Simulation summary

Q: What does GGA-PBEsol give for Ti$_5$MoAl$_2$C$_4$ (P3m1, trigonal)?
A: The C33 is 324.1 GPa, the C44 is 141.4 GPa, the isotropic Poisson ratio (VRH) is 0.190, the aggregate compressional wave velocity V$_P$ is 8.627 km/s, the transverse elastic wave velocity in the polycrystal is 5.337 km/s and the elastic-constant Debye temperature T$_D$ is 759.5 K.